DFT results

CsLaCdO3 (P2_1/m, No. 11)
functional: r²SCAN shifted to the HSE06 gap
direct absorption onset at α = 1 μm⁻¹: 3.78 eV
calculated optical absorption onset relative to Eg: 0.21 eV
direct absorption onset at α = 10 μm⁻¹: 4.38 eV
direct-transition absorption coefficient α(589 nm): 0.00 per μm
ideal solar conversion efficiency of a 0.5 micron thick PV cell without phonon-assisted absorption: 0.5 %

C14H15BrO (P2_1, No. 4)
functional: r²SCAN+rVV10 shifted to the HSE06 gap
direct absorption onset at α = 1 μm⁻¹: 4.28 eV
calculated optical absorption onset relative to Eg: 0.03 eV
direct absorption onset at α = 10 μm⁻¹: 4.47 eV
direct-transition absorption coefficient α(589 nm): 0.00 per μm
ideal solar conversion efficiency of a 0.5 micron thick PV cell without phonon-assisted absorption: 0.0 %